r2SCAN+U shifted to the HSE06 gap run on Sr2FeTaO6 (Fm-3m) finished: static index of refraction (electronic only) = 2.09, electronic part of the relative permittivity (εel) = 4.37, refractive index n (λ = 589 nm) = 2.15, Vd = 23, energy at which direct absorption first reaches 1 per micrometre = 3.75 eV, theoretical E_onset − Eg = 0.09 eV
r2SCAN shifted to the HSE06 gap run on CrLi2KH6 (Pnnm, orthorhombic) finished: static index of refraction (electronic only) = 1.85, electronic part of the relative permittivity (εel) = 3.43, refractive index n (λ = 589 nm) = 1.91, static electronic birefringence = 0.082, optical birefringence at 589 nm = 0.098, Vd = 19